Computed values

Within r²SCAN, a defect pair of a native O interstitial and a native O interstitial (O$_\text{i}$–O$_\text{i}$) in alpha-aluminum oxide (space group No. 167) (remark: O_i–O_i(-4) may not be converged) is found to have a binding energy (positive if they attract) (O_i(-2) + O_i(-2) → O_i–O_i(-4)) of 0.09 eV. distrontium iridium tetroxide (space group No. 139) was studied in r²SCAN, where its Curie Weiss temperature equals 374 K. When Sr2IrO4 (I41/acd) is measured, the Curie-Weiss temperature is 236 K (single crystal, magnetization). Within r2SCAN+rVV10, C$_5$H$_7$CdCl$_2$N$_3$O$_3$ (space group No. 2) is found to have an elastic constant (C44) of 9.2 GPa, an elastic constant (C55) of 6.5 GPa, an elastic constant (C66) of 10.0 GPa, an elastic constant (C14) of -0.1 GPa, an elastic constant (C15) of -0.5 GPa and an elastic constant (C16) of -0.1 GPa. Within r2SCAN+rVV10, Ni(110) [Fm$\bar{3}$m] on top of AlSb(110) [F$\bar{4}$3m] is found to have a shortest distance across of 2.41 Å and an interface dipole of -0.175 eV.